zincblende BeS [F-43m], uniaxial strain ε = -2% along [001] by r2SCAN => crystal density 2.378 g/cc, mean nearest-neighbour (NN) spacing 2.104 angstrom, shortest bond length from S to its first coordination sphere 2.104 angstrom, distance from sulfur to the furthest atom in its first coordination sphere 2.104 angstrom, avg. transverse strain ε_T 0.588 % [measured: unstrained BeS (ZnS type, F-43m): density 2.36 g/cm³]
Pm-3m YbPd(111) on P63mc CdSe(10-10) by r2SCAN+rVV10 => shortest distance across the interface 2.65 angstrom